DFT results

Sn4Si2Se3S5 (P1) was studied in G0W0 with spin-orbit coupling, where its computed band gap equals 2.5 eV.
Within GGA-PBEsol, substitutional copper on the silver site (Cu_Ag) in cubic AgZr₃ (Pm-3n, #223) (1 in every 8 substituted) is found to have a density of states within about 0.4 eV of the Fermi level of 1.138 states/eV per atom.
Within r²SCAN, trigonal CsSbP₂O₈ (P-3, #147) (evaluated at temperature T = 600 K) is found to have a median speed (heat carriers along the worst direction) of 1.5 km/s and a median lifetime (heat carriers along the worst direction) of 4.0 ps.
Within r2SCAN with HSE06 band edges, substitutional carbon on the oxygen site (C_O) in hexagonal perovskite Ta₄Ba₅O₁₅ (Wyckoff 3e, x = 0.5, y = 0, z = 0) (remark: further charges may be stable) is found to have a transition level above valence band (+4/+2) of 2.01 eV, a transition level below conduction band (+4/+2) of 2.52 eV, a transition level above valence band (+2/0) of 2.06 eV, a transition level below conduction band (+2/0) of 2.46 eV, a transition level above valence band (0/-1) of 2.62 eV and a transition level below conduction band (0/-1) of 1.91 eV.
Within r²SCAN, LaZrRh (P4/nmm) is found to have an energy of formation of -0.6 eV per atom.
Within GGA-PBEsol, PbSi3Ge4 (R3m) is found to have an energy of formation of 0.2 eV per atom.
Within optPBE-vdW, tetragonal GaBP₂ (P-4m2, #115) (-0.5% uniaxial strain parallel to [001]) is found to have a volume of 16 Å³ per atom.
Within r²SCAN, hexagonal Zn₃Ir₂NiZr₃ (P-62m, #189) is found to have a mean interband ε2 from 800 to 2500 nm of 45.